Simulation summary

CuNbS₃ (Pnma), point defect Cl_S, growth environment most conducive to this defect, lattice site 4c (0.42, 0.25, 0.1) | r²SCAN with HSE06 band edges (remark: further charges may be stable) | defect formation energy E^f for a mid-gap Fermi level 0.26 eV